| Crystal | Space group | Method | Result |
|---|---|---|---|
| trigonal CrRbS2O8 | P-3, No. 147 | HSE06 | conventional cell volume (Z = 1) 171.7 Å³ |
| orthorhombic Nb3B4 | Immm, No. 71 | PET-MAD-S 1.6 (machine-learned potential) | conventional cell volume 147.3 Å³; number of formula units Z 2 |
| cubic BiSrTlTeO6 | F-43m, No. 216 | r2SCAN+rVV10 | conventional cell volume (40 atoms) 598.0 Å³ |
| tetragonal GaZnAg5 | P4/mmm, No. 123 | r2SCAN | conventional cell volume 123.1 Å³; number of atoms in the cell 7 |
| TaW2MoSe8 | P-6m2 | PBE+D3(BJ) | conventional cell volume 241.6 Å³; number of formula units Z 1 |
| NaTlTe2 | P-6m2 | SCAN | conventional cell volume 141.6 Å³; number of formula units Z 1 |
| ferruccite (sodium tetrafluoroborate) | - | r2SCAN+rVV10 | conventional cell volume (24 atoms) 270.5 Å³; volume per atom 11.27 Å³ |
| HfCl4 | P2/c | PBE+D3(BJ) | conventional cell volume (10 atoms) 272.8 Å³ |
| orthorhombic TaScB2 | Pmn21, No. 31 | PET-OMat-S (machine-learned potential) | conventional cell volume 96.82 Å³; number of formula units Z 2; volume per atom 12.10 Å³ |
| HfONH | Pnma | r2SCANh | conventional cell volume (16 atoms) 149.4 Å³ |
| monoclinic NiZr2P | P21/m, No. 11 | r2SCAN | conventional cell volume (Z = 2) 133.6 Å³; volume per atom 16.70 Å³ |
| dhcp palladium | - | PBEsol | conventional cell volume (4 atoms) 58.48 Å³ |
| Li3AgI4 | Pmm2 | r2SCAN | conventional cell volume (8 atoms) 268.2 Å³; volume per atom 33.53 Å³ |
| Mn2Pd4InSb | R-3m | r2SCAN | conventional cell volume (hexagonal axes, Z = 3) 393.4 Å³ |
| rhombohedral AgCsF6 | R-3, No. 148 | r2SCAN | conventional cell volume (hexagonal axes, Z = 3) 421.2 Å³ |
| monoclinic celsian barium aluminosilicate | - | PBEsol | conventional cell volume 1478 Å³; number of formula units Z 8; volume per atom 14.21 Å³ |
| orthorhombic Fe11VY | Imm2, No. 44 | PBE | conventional cell volume (26 atoms) 332.8 Å³ |
| cubic Y3MgO | Pm-3m, No. 221 | PET-OMAD-S (machine-learned potential) | conventional cell volume 108.7 Å³; number of atoms in the cell 5 |
| V3N5 | Cmcm | revPBE | conventional cell volume (Z = 4) 347.7 Å³; volume per atom 10.87 Å³ |
| cubic Ti2CaS4 | Fd-3m, No. 227 | PBEsol | conventional cell volume (Z = 8) 1190 Å³; volume per atom 21.24 Å³ |
| CdGa2Se4 | P-42m | LDA | conventional cell volume 172.4 Å³; number of atoms in the cell 7 |
| orthorhombic ZnNiSc2 | Cmmm, No. 65 | PET-OMat-S (machine-learned potential) | conventional cell volume (Z = 2) 138.1 Å³ |
| tetragonal ruthenium sesquisilicide | - | PET-OMat-S (machine-learned potential) | conventional cell volume 279.4 Å³; number of formula units Z 4; volume per atom 13.97 Å³ |
| tetragonal SnBa4P4 | P42/nmc, No. 137 | r2SCAN+rVV10 | conventional cell volume (18 atoms) 590.6 Å³; volume per atom 32.81 Å³ |